First-principles data

Task: estimate the DFT-HSE06 result for Mg2Hg3S4Se (I-4m2, tetragonal).
Answer: conventional cell volume 507.1 Å³ and number of formula units Z 2

Task: estimate the vdW-DF3-opt2 result for NaIn2BiI6 (R3, rhombohedral).
Answer: unit-cell volume (hexagonal axes) 1276 Å³ and number of atoms in the cell 30

Q: What does DFT-r2SCAN give for In2Hf2O7 (C2/m)?
A: The unit-cell volume (Z = 2) is 330.8 Å³.

Q: What does DFT-r2SCAN give for Zr2Se3 (R-3, rhombohedral)?
A: The unit-cell volume (hexagonal axes) is 711.9 Å³ and the number of atoms in the cell is 30.

Task: estimate the GFN1-xTB (tight binding) result for SnSiGe2 (Pm, monoclinic).
Answer: cell volume V 302.8 Å³ and number of formula units Z 3

Q: What does DFT-r2SCAN give for TiNb5 (Cmmm)?
A: The unit-cell volume (Z = 2) is 214.3 Å³ and the volume per atom is 17.86 Å³.

Task: estimate the DFT-PBE result for ordered Na0.75Li0.25Cl (Pm-3m, cubic).
Answer: conventional cell volume 175.5 Å³ and number of atoms in the cell 8

Q: What does DFT-r2SCAN give for LuGeO3 (P4_12_12, tetragonal)?
A: The unit-cell volume (40 atoms) is 522.8 Å³ and the volume per atom is 13.07 Å³.

Q: What does PBE+U give for Li3Fe2SnO6 (P-1, triclinic)?
A: The unit cell volume (Z = 1) is 120.4 Å³.

Q: What does DFT-HSE06 give for HfVC (Fmmm, orthorhombic)?
A: The unit cell volume (Z = 8) is 292.1 Å³ and the volume per atom is 12.17 Å³.

Q: What does DFT-r2SCAN give for KZr3O6 (Cm, monoclinic)?
A: The unit-cell volume (20 atoms) is 270.3 Å³.

Q: What does MEAM (force field) give for Fe3Al (triiron aluminide) (Fm-3m, cubic)?
A: The cell volume is 190.9 Å³, the number of formula units Z is 4 and the volume per atom is 11.93 Å³.

Q: What does DFT-r2SCAN give for W4SiB (P4/mcc, tetragonal)?
A: The cell volume (Z = 2) is 159.8 Å³.

Q: What does DFT-PBEsol give for ScBiO3 (P6_3/mmc, hexagonal)?
A: The volume of the unit cell is 150.5 Å³ and the number of formula units Z is 2.

Q: What does PBE+D3(BJ) give for ZnSnO2 (Pmm2, orthorhombic)?
A: The unit cell volume is 263.1 Å³, the number of atoms in the cell is 16 and the volume per atom is 16.45 Å³.

Task: estimate the DFT-r2SCAN result for PrZn2P2 (P-3m1, trigonal).
Answer: unit cell volume 98.40 Å³ and number of atoms in the cell 5

Task: estimate the GFN1-xTB (tight binding) result for Ga2AlAs3 (P3m1).
Answer: conventional cell volume (Z = 1) 139.3 Å³ and volume per atom 23.21 Å³

Task: estimate the MACE-MPA-0 (machine-learned potential) result for ReO3 (rhenium trioxide) (P6_322, hexagonal).
Answer: unit cell volume (Z = 2) 95.78 Å³

Q: What does r2SCAN+D4 give for Li2I3 (C2/m, monoclinic)?
A: The cell volume V (20 atoms) is 609.0 Å³ and the volume per atom is 30.45 Å³.

Task: estimate the DFT-PBEsol result for NbCrSi (P-62m, hexagonal).
Answer: volume of the unit cell (Z = 3) 123.1 Å³

Q: What does DFT-r2SCAN give for BaCu2P2 (I4/mmm, tetragonal)?
A: The cell volume V (10 atoms) is 192.5 Å³.

Task: estimate the DFT-r2SCAN result for AcScO3 (Pnma, orthorhombic).
Answer: volume of the unit cell 278.2 Å³, number of atoms in the cell 20 and volume per atom 13.91 Å³

Q: What does DFT-PBEsol give for Ta2TiO6 (Cm, monoclinic)?
A: The cell volume V is 407.2 Å³ and the number of atoms in the cell is 36.

Q: What does r2SCAN+rVV10 give for Ba2AgGa (R3m, rhombohedral)?
A: The unit cell volume (hexagonal axes) is 488.5 Å³ and the number of formula units Z is 3.

Q: What does DFT-r2SCAN give for Mn3N (P6_322, hexagonal) (remark: not the ground state; doubtful)?
A: The unit-cell volume (8 atoms) is 92.00 Å³.

Task: estimate the r2SCAN+rVV10 result for BaCuAgSb2 (I-4m2, tetragonal).
Answer: conventional cell volume (Z = 2) 255.7 Å³

Task: estimate the DFT-PBEsol result for Rb8K4AsP3 (Imm2).
Answer: conventional cell volume 1212 Å³ and number of formula units Z 2

Task: estimate the optPBE-vdW result for TiNb2Al9 (Fmmm, orthorhombic).
Answer: unit cell volume (48 atoms) 772.8 Å³ and volume per atom 16.10 Å³

Q: What does DFT-r2SCAN give for ZrGe (zirconium monogermanide) (F-43m, cubic)?
A: The cell volume V is 229.3 Å³ and the number of atoms in the cell is 8.

Q: What does r2SCAN0 give for CuCd(SeO3)2 (P2_1/c, monoclinic)?
A: The unit-cell volume (Z = 4) is 563.6 Å³.

Task: estimate the DFT-PBEsol result for RbO4Br (Pnma, orthorhombic).
Answer: volume of the conventional unit cell 439.3 Å³ and number of atoms in the cell 24

Task: estimate the DFT-r2SCAN result for Sr2(OH)2IBr (Cm, monoclinic).
Answer: volume of the unit cell 361.4 Å³ and number of atoms in the cell 16